First-principles data

Calculations on the (100) surface plane of Cd₃BeTe₄ [#215] (top layer half a plane of Cd, then 2 Te) with r²SCAN+rVV10 yield a surface energy of 0.51 J/m2. Calculations on the (110) surface plane of Ca₂TiO₄ [#139] with r2SCAN meta-GGA yield a surface energy of 0.94 J/m2. With r²SCAN+rVV10, we obtain for the (11-2) surface plane of Cu₂CdGeTeS₃ [#8] a surface energy of 0.60 J/m2. Calculations on the (10-1) surface plane of Ba₂Ag₂Te₃ [#12] with r2SCAN meta-GGA yield a surface energy of 0.26 J/m2. Calculations on the (101) surface plane of CuZn₂AlS₄ [#121] with r2SCAN meta-GGA yield a surface energy of 0.64 J/m2. Calculations on the (103) surface plane of MgGa₂Te₄ [#82] with r2SCAN meta-GGA yield a surface energy of 0.40 J/m2. With r²SCAN+rVV10, we obtain for the (320) surface plane of B₂AsP [#33] a surface energy of 1.72 J/m2. With r2SCAN meta-GGA, we obtain for the (100) surface plane of LiAg₄Cd₇In₄Se₁₅I [#1] a surface energy of 0.35 J/m2. Calculations on the (130) surface plane of Ti₃Se₄ [#35] with r2SCAN meta-GGA (remark: perhaps lowered by a distortion) yield a surface energy of 0.52 J/m2. With rev-vdW-DF2, we obtain for the (110) surface plane of CuAl₅ [#47] (11.2 Å film) (remark: doubtful: it includes the strain energy of another functional's geometry) a surface energy of 0.93 J/m2. With r²SCAN+rVV10, we obtain for the (100) surface plane of SrNd₂Se₄ [#122] (another cut) (remark: may be polar) a surface energy of 1.03 J/m2.